When fluorine interstitial migration in boron nitride [F4̄3m] (zinc-blende, q = +1) is calculated with r2SCAN (remark: r2SCAN's barrier changed by +0.38 eV from the smaller supercell to the larger, so it may not be converged in the cell's size), the migration barrier (in all three dimensions) is 1.57 eV.
When Li migration by the interstitial mechanism in Si3N4 (β-phase, charge +1) is calculated with RPA+ on r2SCAN's orbitals (remark: this method missed its lab check), the migration barrier (along [0 0 1]) is 0.03 eV.
We ran r2SCAN on vacancy-mediated sulfur diffusion on the oxygen sublattice in hafnium oxide [Pca2₁] (polar orthorhombic, q = +2) and found that its migration barrier (along [0 0 1]) is 1.59 eV, its top of the highest hop in which the guest moves is 0.43 eV, its upper bound on the migration barrier (within the (0 1 0) plane) is 1.92 eV and its upper bound on the migration barrier (in all three dimensions) is 2.14 eV.
When oxygen interstitial migration in yttrium fluoride (orthorhombic, q = 0) is calculated with r2SCAN (remark: this method missed its lab check), the migration barrier (in all three dimensions) is 0.74 eV.
When vacancy-mediated titanium diffusion on the nickel sublattice in nickel disilicide [Fm3̄m] (fluorite-type) is calculated with r2SCAN (remark: In r2SCAN the search met a form with two or more host atoms on other elements' sites, 1.3 eV under the path's top; The r2SCAN search in 96 sites also met a path whose top is at only about 2.2 eV), the migration barrier (at least along [1 0 1]) is 2.87 eV and the top of the highest hop in which the guest moves is 2.62 eV.
We ran r2SCAN on copper interstitial migration in alumina [R3̄c] (corundum, q = +2, unpaired electrons: 1) and found that its migration barrier (in all three dimensions) is 2.09 eV.